{"formula": "Hf3SSeTe4", "sg": "P3m1, no. 156", "xc": "rVV10", "cell volume (9 atoms) [Å³]": 260.4}